{"compound": "(100)-oriented orthorhombic SnZr2 surface", "space_group": "Pnma, orthorhombic", "system": "11.8 Å thick", "method": "DFT (PBEsol)", "surface energy [J/m2]": 1.78}
{"compound": "(331)-oriented cubic HfOs2Sc surface", "space_group": "Fm-3m, cubic", "method": "r2SCAN meta-GGA", "surface energy [J/m2]": 2.81}
{"compound": "(111)-oriented monoclinic AlO6RhSr2 surface", "space_group": "Cm, monoclinic", "method": "r2SCAN meta-GGA", "surface energy [J/m2]": 1.21}
{"compound": "BiSbS3", "space_group": "Pnma", "system": "(001) surface, ending in S over Sb", "method": "r²SCAN+rVV10", "surface energy [J/m2]": 0.20}
{"compound": "(102)-oriented tetragonal InKSe2 surface", "space_group": "I-42d, tetragonal", "method": "r²SCAN+rVV10", "surface energy [J/m2]": 0.46}
{"compound": "(100)-oriented monoclinic sodium zinc orthosilicate surface", "space_group": "Pc, monoclinic", "method": "r²SCAN+rVV10", "surface energy [J/m2]": 1.02}
{"compound": "(132)-oriented monoclinic terbium pyrogermanate surface", "space_group": "C2/m, monoclinic", "method": "r2SCAN meta-GGA", "surface energy [J/m2]": 1.15}
{"compound": "(331)-oriented cubic gadolinium pyrogermanate surface", "method": "r2SCAN meta-GGA", "remark": "may be polar", "surface energy [J/m2]": 1.43}
{"compound": "Ta4Pt4In3Ga", "space_group": "P-43m", "system": "(100) surface", "method": "r²SCAN+rVV10", "remark": "may be polar", "surface energy [J/m2]": 2.44}
{"compound": "(101)-oriented monoclinic Al31P16Sb16Y surface", "space_group": "C2, monoclinic", "method": "r2SCAN meta-GGA", "surface energy [J/m2]": 0.90}
{"compound": "(001)-oriented tetragonal Cu2Ga8Sr surface", "space_group": "I4/mmm, tetragonal", "method": "r2SCAN meta-GGA", "surface energy [J/m2]": 0.95}
{"compound": "(10-10)-oriented hexagonal GeHfNi surface", "space_group": "P6_3mc, hexagonal", "system": "10.5 Å thick", "method": "DFT (PBEsol)", "surface energy [J/m2]": 2.44}